[DFT-LDA] ordered Zr0.2Ti0.8Se2 (space group P-3m1, #164), neutral selenium interstitial, 45-atom cell, chemical potentials of the pure elements (remark: doubtful: it includes the strain energy of another functional's geometry): defect formation enthalpy ΔH_f = 1.07 eV
[r2SCAN meta-GGA] K2BaThS4 (space group P2/m, #10), neutral interstitial krypton, 32-atom cell, chemical potentials of the pure elements: defect formation enthalpy ΔH_f = 1.96 eV
[HSE06 hybrid DFT] MgMnTeO6 (space group P312, #149), neutral oxygen vacancy defect, 27-atom cell, chemical potentials of the pure elements (remark: not the ground state; doubtful: it includes the strain energy of another functional's geometry): defect formation enthalpy ΔH_f = 2.88 eV
[BEEF-vdW] La2PdZn4Ga3 (space group P-4m2, #115), neutral palladium on the zinc site (site 3 of 3), 30-atom cell, chemical potentials of the pure elements (remark: doubtful: it includes the strain energy of another functional's geometry): defect formation enthalpy ΔH_f = -0.32 eV
[rVV10] YSb4Te7 (space group P-3m1, #164), neutral interstitial hydrogen, 36-atom cell, chemical potentials of the pure elements: defect formation enthalpy ΔH_f = 0.22 eV
[HSE06 hybrid DFT] CuCo3Ni2S8 (space group R3m), neutral Cu-on-Co antisite, 28-atom cell, from the pure elements (remark: doubtful: it includes the strain energy of another functional's geometry): defect formation enthalpy ΔH_f = 1.99 eV
[PET-OMat-S (machine-learned potential)] Zn2PBr (space group I-42d, #122), neutral bromine vacancy defect, 32-atom cell, chemical potentials of the pure elements: defect formation enthalpy ΔH_f = 2.87 eV
[DFT (PBEsol)] TaW4MoN6 (space group P3m1), neutral W vacancy (site 4 of 4), 48-atom cell, from the pure elements: defect formation enthalpy ΔH_f = 1.37 eV
[r2SCAN meta-GGA] Ga7P2AsSb4 (space group R3m, #160), neutral phosphorus interstitial, 42-atom cell, chemical potentials of the pure elements: defect formation enthalpy ΔH_f = 2.03 eV
[HSE06 hybrid DFT] Ru4IrNiAl6 (space group P4mm, #99), neutral aluminum vacancy defect (site 5 of 6), 48-atom cell, chemical potentials of the pure elements (remark: doubtful: it includes the strain energy of another functional's geometry): defect formation enthalpy ΔH_f = 5.66 eV
[r2SCAN meta-GGA] Rh2Al5 (space group P63/mmc), neutral Rh vacancy, site 2c at 1/3 2/3 0.25, Rh-rich: defect formation enthalpy ΔH_f = 3.02 eV
[r²SCAN+rVV10] MoIr2Al8 (space group Immm, #71), neutral aluminum on the iridium site, 44-atom cell, chemical potentials of the pure elements: defect formation enthalpy ΔH_f = 4.37 eV